{"compound": "C1 Ge1 Si3 Sn5", "space_group": "Cm, monoclinic", "method": "PET-MAD-S 1.6 (machine-learned potential)", "volume of the unit cell [Å³]": 497.5, "number of atoms in the cell": 20}
{"compound": "Mg1 O3 Si1", "space_group": "R3c, rhombohedral", "method": "PBEsol+U", "volume of the conventional unit cell (hexagonal axes) [Å³]": 251.7, "number of atoms in the cell": 30}
{"compound": "Co6 Nb3 Ni1 W3", "space_group": "Cm, monoclinic", "method": "PET-OMat-S (machine-learned potential)", "conventional cell volume (26 atoms) [Å³]": 345.3}
{"compound": "Ga2InN3", "space_group": "P-3m1", "method": "DFT-PBE", "unit cell volume (Z = 1) [Å³]": 65.08, "volume per atom [Å³]": 10.85}
{"compound": "Ge1 Sc1", "space_group": "Cmcm, orthorhombic", "method": "r2SCAN-L", "unit cell volume (Z = 4) [Å³]": 152.1}
{"compound": "Hf1 O3 Sr1", "space_group": "R3̄c, rhombohedral", "method": "LAK", "volume of the unit cell (hexagonal axes) [Å³]": 415.8, "number of atoms in the cell": 30}
{"compound": "La1 Lu3 S8", "space_group": "P1, triclinic", "method": "vdW-DF2", "unit cell volume (Z = 1) [Å³]": 295.5}
{"compound": "Ag2 Lu1 Mg1", "space_group": "P4/mmm, tetragonal", "method": "PET-OMat-S (machine-learned potential)", "cell volume (4 atoms) [Å³]": 82.90, "volume per atom [Å³]": 20.73}
{"compound": "As4 Cu2 Sr3 Zn2", "space_group": "P3̄m1, trigonal", "method": "DFT-r2SCAN", "cell volume [Å³]": 246.4, "number of formula units Z": 1}
{"compound": "Mg2 Si1 Sn1 Sr1", "space_group": "I4mm, tetragonal", "method": "PET-MAD-S 1.6 (machine-learned potential)", "volume of the conventional unit cell (10 atoms) [Å³]": 250.9}
{"compound": "Co4 Ni5", "space_group": "I4/mmm, tetragonal", "method": "DFT-HSE06", "unit cell volume [Å³]": 207.8, "number of atoms in the cell": 18}
{"compound": "Hf2 N3 Ta1", "space_group": "C2/m, monoclinic", "method": "vdW-DF3-opt2", "unit-cell volume [Å³]": 134.7, "number of atoms in the cell": 12, "volume per atom [Å³]": 11.23}
{"compound": "La2 N2 S1", "space_group": "C2/c, monoclinic", "method": "DFT-r2SCAN", "unit-cell volume [Å³]": 383.0, "number of formula units Z": 4}
{"compound": "O6 Pt1 Rb1 Te1", "space_group": "P312, trigonal", "method": "DFT-r2SCAN", "unit-cell volume (Z = 1) [Å³]": 150.8}
{"compound": "Si4C3Ge", "space_group": "P-43m", "method": "DFT-PBE", "unit cell volume [Å³]": 103.7, "number of formula units Z": 1}
{"compound": "Li1 S3 Ta1", "space_group": "R3c, rhombohedral", "method": "DFT-PBE", "volume of the conventional unit cell (hexagonal axes, 30 atoms) [Å³]": 580.3}
{"compound": "Ba4 In1 N1", "space_group": "Cmcm, orthorhombic", "method": "r2SCAN+rVV10", "cell volume [Å³]": 914.9, "number of formula units Z": 4}
{"compound": "Ba1 Ge1 Sr1", "space_group": "F4̄3m, cubic", "method": "LC-ωPBE", "volume of the conventional unit cell (12 atoms) [Å³]": 478.0, "volume per atom [Å³]": 39.83}
{"compound": "Ce8Pt2ZrO20", "space_group": "C2/m", "method": "r2SCAN+U", "unit cell volume [Å³]": 815.9, "number of atoms in the cell": 62, "volume per atom [Å³]": 13.16}
{"compound": "Ti4Ni3Ir", "space_group": "R-3m", "method": "DFT-r2SCAN", "unit-cell volume (hexagonal axes, Z = 3) [Å³]": 330.7}
{"compound": "Mo3 Nb1 S8", "space_group": "P6̄m2, hexagonal", "method": "PBE+D3(BJ)", "volume of the unit cell [Å³]": 210.8, "number of formula units Z": 1, "volume per atom [Å³]": 17.56}
{"compound": "Ir1 Mo1 Si1", "space_group": "Pnma, orthorhombic", "method": "DFT-r2SCAN", "unit-cell volume [Å³]": 170.0, "number of formula units Z": 4, "volume per atom [Å³]": 14.17}
{"compound": "As1 Ni5", "space_group": "Cmmm, orthorhombic", "method": "DFT-r2SCAN", "unit cell volume (12 atoms) [Å³]": 131.8, "volume per atom [Å³]": 10.98}
{"compound": "Ag2 F4 Li3", "space_group": "P3m1, trigonal", "method": "DFT-r2SCAN", "unit cell volume [Å³]": 105.1, "number of atoms in the cell": 9}
{"compound": "YbAs", "space_group": "Fm-3m", "method": "SCAN+rVV10", "volume of the unit cell [Å³]": 181.3, "number of atoms in the cell": 8}
{"compound": "betaI-Li₂CoSiO₄", "method": "r2SCAN+U", "volume of the conventional unit cell (32 atoms) [Å³]": 328.3, "volume per atom [Å³]": 10.26}
{"compound": "Bi2 Ge1 Te4", "space_group": "R3̄m, rhombohedral", "method": "rVV10", "cell volume V (hexagonal axes) [Å³]": 712.3, "number of formula units Z": 3, "volume per atom [Å³]": 33.92}
{"compound": "Co1 Fe1 Ni4", "space_group": "Pmm2, orthorhombic", "method": "MEAM (force field)", "volume of the conventional unit cell (6 atoms) [Å³]": 67.04}
{"compound": "Au1 C1 Ti2", "space_group": "R3̄m, rhombohedral", "method": "r2SCAN+SOC", "cell volume V (hexagonal axes, 12 atoms) [Å³]": 165.8}
{"compound": "Hf1 S4 Zr1", "space_group": "P3̄m1, trigonal", "method": "DFT (LDA)", "volume of the unit cell (6 atoms) [Å³]": 125.0}
{"compound": "Ge1 Li4 Mg2 Se2", "space_group": "I4̄m2, tetragonal", "method": "r2SCANh", "unit cell volume (18 atoms) [Å³]": 351.7}
{"compound": "Mo2Sn2SeS7", "space_group": "Pm", "method": "rev-vdW-DF2", "volume of the conventional unit cell [Å³]": 252.3, "number of formula units Z": 1}